DFT results

BaSr₃BiSb [Imm2] / LDA / conventional cell volume 435.9 Å³ / number of atoms in the cell 12
Fe3Ni13 [Im-3m] / r²SCAN / conventional cell volume 344.6 Å³ / number of atoms in the cell 32
Zn5CdSiO8 [Immm] / HSE / unit cell volume 318.5 Å³ / number of formula units Z 2
LaZn5 [P6/mmm] / SevenNet-l3i5 (machine-learned potential) / conventional cell volume 111.3 Å³ / number of atoms in the cell 6 / volume per atom 18.55 Å³
K₃NpCl₆ [P2₁/c] / r2SCAN+U / cell volume V (Z = 2) 646.8 Å³
Cs₂NaAsBr₆ [Fm3̄m] / GGA-PBEsol / cell volume 1331 Å³ / number of atoms in the cell 40
TiMoS₃ [P2₁/m] / r²SCAN / unit cell volume (Z = 2) 169.7 Å³
ScCoAl₂ [Cmcm] / r²SCAN / unit cell volume (16 atoms) 251.2 Å³
MgAlGaSnAs₄ [I4̄] / PBE0 / volume of the conventional unit cell (16 atoms) 401.8 Å³
Ag₂SnSTe₂ [Cmc2₁] / PET-OMAD-S (machine-learned potential) / unit cell volume (24 atoms) 698.2 Å³ / volume per atom 29.09 Å³
4H-Au [P63/mmc] / PET-OMat-S (machine-learned potential) / cell volume 71.84 Å³ / number of atoms in the cell 4
GaAl₅N₅As [Cm] / r²SCAN / unit cell volume (24 atoms) 292.5 Å³
Ti₂WNi [P4/mmm] / r²SCAN / unit-cell volume (4 atoms) 58.76 Å³
AlSbSiO₆ [P3] / r2SCAN+rVV10 / cell volume V 621.0 Å³ / number of formula units Z 6 / volume per atom 11.50 Å³
sodium metaniobate (NaNbO₃) [R3m] / MACE-MPA-0 (machine-learned potential) / volume of the conventional unit cell (hexagonal axes, Z = 3) 196.8 Å³
K2CaCu2Se4 [C2/m] / r2SCAN+rVV10 / unit cell volume (18 atoms) 444.4 Å³
Fe₂Co₂Ge [R3̄m] / r²SCAN / unit cell volume (hexagonal axes, Z = 3) 174.6 Å³
NaUN4 [R-3m] / MS-PBEl / volume of the conventional unit cell (hexagonal axes) 242.8 Å³ / number of atoms in the cell 18 / volume per atom 13.49 Å³
Ga2AlP2As [I-4m2] / GGA-PBEsol / cell volume V (Z = 2) 252.7 Å³
zinc-blende SiGe [F-43m] / GGA-PBEsol / volume of the conventional unit cell 171.7 Å³ / number of formula units Z 4 / volume per atom 21.46 Å³
BaGaGe [P6̄m2] / r2SCAN+rVV10 / volume of the conventional unit cell (3 atoms) 81.75 Å³
Mo₂CrS₂Se₄ [P3m1] / LDA (remark: not the ground state; doubtful) / unit cell volume (9 atoms) 167.0 Å³
Lu3Cu6ScIn2O12 [C2/m] / r2SCAN+U / conventional cell volume 670.1 Å³ / number of formula units Z 2
Rb₄NiO₄ [C2/m] / PET-OMat-S (machine-learned potential) / conventional cell volume (18 atoms) 388.1 Å³ / volume per atom 21.56 Å³
LaCuAuGe₂ [I4̄m2] / vdW-DF3-opt1 / volume of the unit cell 192.3 Å³ / number of formula units Z 2
HfIrCoAl [I4̄m2] / HISS / unit cell volume (8 atoms) 119.5 Å³
YbPb [P4/mmm] / r²SCAN (remark: doubtful) / unit cell volume 56.65 Å³ / number of atoms in the cell 2
SrZnCl4 [I41/a] / GGA-PBE / unit-cell volume 630.2 Å³ / number of formula units Z 4
fcc cobalt metal / GGA-PBE / unit cell volume (4 atoms) 43.63 Å³
BiF3 [Pnma] / r²SCAN / volume of the conventional unit cell (16 atoms) 222.5 Å³
CrMn2GaN [P4/mmm] / LDA / unit cell volume 102.1 Å³ / number of formula units Z 2
CrB-type yttrium monosilicide [Cmcm] / OFR2 / cell volume V (Z = 4) 170.5 Å³